DFT results

With r2SCAN meta-GGA, we obtain for Ag$_{2}$Ga$_{13}$ in R-3m, no. 166 a number of electrons in occupied 4d states per Ag atom of 9.8, an occupied Ag 4d band centre relative to E$_{F}$ of -5.29 eV, a number of electrons in occupied 4s states per Ga atom of 1.1, an occupied Ga 4s band centre relative to E$_{F}$ of -6.09 eV, a number of electrons in occupied 4p states per Ga atom of 2.0 and an occupied Ga 4p band centre relative to E$_{F}$ of -3.95 eV.
Calculations on BiPaSe$_{4}$ in P2/m, no. 10 with r2SCAN+rVV10 yield a number of electrons in occupied 4p states per Se atom of 4.3 and a band center ε_4p − E$_{VBM}$ of occupied Se states of -1.71 eV.
Calculations on GaSi2Te6 in C2/c with r2SCAN+rVV10 yield a number of electrons in occupied 4s states per Ga atom of 1.2, an occupied Ga 4s band centre relative to E$_{F}$ of -7.00 eV, a number of electrons in occupied 4p states per Ga atom of 1.9, a number of electrons in occupied 3p states per Si atom of 2.5, a number of electrons in occupied 5s states per Te atom of 1.8 and an occupied Te 5s band centre relative to E$_{F}$ of -10.83 eV.
Calculations on potassium disulfide in P-62m, no. 189 with r2SCAN+rVV10 yield a number of electrons in occupied 3p states per K atom of 6.0, a band center ε_3p − E$_{VBM}$ of occupied K states of -13.46 eV, a number of electrons in occupied 3p states per S atom of 4.8 and a band center ε_3p − E$_{VBM}$ of occupied S states of -2.10 eV.
Calculations on La$_{4}$RuPd in C2/c, no. 15 with r2SCAN meta-GGA yield a number of electrons in occupied 4d states per Pd atom of 9.2 and an occupied Pd 4d band centre relative to E$_{F}$ of -3.37 eV.
With r2SCAN meta-GGA, we obtain for Pd$_{4}$Au$_{3}$Sn in I4/mmm, no. 139 a number of electrons in occupied 4d states per Pd atom of 9.4, an occupied Pd 4d band centre relative to E$_{F}$ of -2.71 eV, a number of electrons in occupied 5d states per Au atom of 9.7, an occupied Au 5d band centre relative to E$_{F}$ of -4.25 eV, a number of electrons in occupied 5s states per Sn atom of 1.4 and an occupied Sn 5s band centre relative to E$_{F}$ of -8.17 eV.
Calculations on Mg$_{4}$Sn$_{5}$ in I4/mmm, no. 139 with r2SCAN meta-GGA yield a number of electrons in occupied 5s states per Sn atom of 1.7, an occupied Sn 5s band centre relative to E$_{F}$ of -6.89 eV, a number of electrons in occupied 5p states per Sn atom of 2.9 and an occupied Sn 5p band centre relative to E$_{F}$ of -3.26 eV.
Calculations on Y6Si2BiTe3 in C2/m with r2SCAN+rVV10 yield a number of electrons in occupied 6p states per Bi atom of 3.8, an occupied Bi 6p band centre relative to E$_{F}$ of -2.59 eV, a number of electrons in occupied 5s states per Te atom of 1.7, an occupied Te 5s band centre relative to E$_{F}$ of -12.20 eV, a number of electrons in occupied 5p states per Te atom of 4.6 and an occupied Te 5p band centre relative to E$_{F}$ of -3.86 eV.